Simulation summary

r²SCAN run on tetragonal CuMn2O4 (space group No. 141), (001) slab, top layer half a plane of Cu, then 2 O finished: surface energy per unit area = 0.75 J m⁻²
PBEsol run on rhombohedral ScHf2NbCo8 (space group No. 160), (10-17) slab, spin-paired calculation finished: surface energy per unit area = 2.73 J m⁻²
optPBE-vdW run on hexagonal FrZnBi (space group No. 187), (11-20) slab, slab thickness = 7.0 Å (remark: doubtful: it includes the strain energy of another functional's geometry) finished: surface energy per unit area = 0.30 J m⁻²
r2SCAN+U run on monoclinic Ba4FeNbO8 (space group No. 14), (10-2) slab finished: surface energy per unit area = 0.75 J m⁻²